Computed values

Within r2SCAN, Gd2Sn (P63/mmc) is found to have a unit cell volume (Z = 2) of 169.9 Å³.
Within r2SCAN, Cu6ZnGa3 (P21/m) is found to have a unit cell volume (Z = 2) of 252.6 Å³.
Within r²SCAN+SOC, beta-CoGa is found to have a unit cell volume (Z = 1) of 23.00 Å³.
Within r²SCAN+SOC, Sr2MgLi (P4mm) is found to have a unit cell volume (4 atoms) of 149.7 Å³.
Ta3Nb2Rh (P4/mmm) was studied in PBEsol, where its unit cell volume equals 101.4 Å³ and its number of atoms in the cell equals 6.
Within PET-MAD-S 1.6 (machine-learned potential), Rb2SrZnF6 (P4/mmm) is found to have a unit cell volume of 176.5 Å³, a number of atoms in the cell of 10 and a volume per atom of 17.65 Å³.
WCrO6 (P21) was studied in PBEsol, where its unit cell volume (Z = 2) equals 207.2 Å³ and its volume per atom equals 12.95 Å³.
Within r2SCAN, BaLaNbO5 (P1) is found to have a unit cell volume of 1190 Å³, a number of formula units Z of 10 and a volume per atom of 14.87 Å³.
celestine (strontium sulphate) was studied in vdW-DF-cx, where its unit cell volume (Z = 4) equals 306.2 Å³.
K6O2BrCl (Cmmm) was studied in r²SCAN+rVV10, where its unit cell volume equals 534.0 Å³ and its number of formula units Z equals 2.
Within r2SCAN, barium nickel trioxide (P63mc) (remark: doubtful) is found to have a unit cell volume of 132.1 Å³ and a number of formula units Z of 2.
Within LAK, Pd6GeSi2 (P-62m) is found to have a unit cell volume (9 atoms) of 137.5 Å³.
indium(II) sulfide (Cmcm) was studied in HSE12, where its unit cell volume (8 atoms) equals 177.9 Å³.
cubic tricesium antimonide was studied in r2SCAN, where its unit cell volume equals 783.7 Å³ and its number of formula units Z equals 4.
Within r2SCAN, ScInS3 (C2/m) is found to have a unit cell volume (20 atoms) of 442.8 Å³.
GeBi2Se2Te2 (R3m) was studied in rVV10, where its unit cell volume (hexagonal axes, Z = 3) equals 656.4 Å³ and its volume per atom equals 31.26 Å³.
Within PBEsol, Cd2SSe (P-4m2) is found to have a unit cell volume of 104.6 Å³ and a number of formula units Z of 1.
Ni3Sn (P63/mmc) was studied in r2SCAN, where its unit cell volume equals 100.3 Å³ and its number of formula units Z equals 2.
Within r²SCAN+rVV10, TeSeO4 (Pbam) is found to have a unit cell volume of 354.0 Å³ and a number of atoms in the cell of 24.
alpha-trizinc diphosphide (P42/nmc) was studied in PET-OMat (a learned potential that was trained on PBE), at its own relaxed structure and not DFT's, where its unit cell volume equals 753.6 Å³ and its number of atoms in the cell equals 40.
CaC (C2/m) was studied in vdW-DF-cx, where its unit cell volume equals 173.8 Å³, its number of formula units Z equals 4 and its volume per atom equals 21.73 Å³.
Pb2BeSSe2 (Imm2) was studied in TM, where its unit cell volume equals 273.2 Å³ and its number of atoms in the cell equals 12.
TiTaRuCo (P4mm) was studied in PBE, where its unit cell volume equals 58.63 Å³ and its number of formula units Z equals 1.
AgS (F-43m) was studied in PET-OMat-S (machine-learned potential), where its unit cell volume equals 184.8 Å³, its number of atoms in the cell equals 8 and its volume per atom equals 23.10 Å³.
ordered Sn0.375Ge0.625 (P3m1) was studied in PBEsol, where its unit cell volume equals 216.8 Å³, its number of atoms in the cell equals 8 and its volume per atom equals 27.10 Å³.
Ni2GaAl3O8 (C2221) was studied in r2SCAN, where its unit cell volume equals 528.1 Å³ and its number of atoms in the cell equals 56.
Within r2SCAN, Hf4NiSi (P4/mcc) is found to have a unit cell volume of 218.6 Å³, a number of formula units Z of 2 and a volume per atom of 18.22 Å³.
Ba2TiNbO6 (P4/mmm) was studied in N12, where its unit cell volume equals 129.7 Å³, its number of formula units Z equals 1 and its volume per atom equals 12.97 Å³.
Within PBE+D3(BJ), Ga6Se5S (Cm) is found to have a unit cell volume (24 atoms) of 579.6 Å³.
Within PBEsol, cubic perovskite strontium titanium trioxide is found to have a unit cell volume (5 atoms) of 58.99 Å³.
MnAu2 (I4/mmm) was studied in WC, where its unit cell volume equals 97.71 Å³ and its number of atoms in the cell equals 6.
Within AM05, LaIr2SiAs (I4mm) is found to have a unit cell volume (Z = 2) of 175.1 Å³.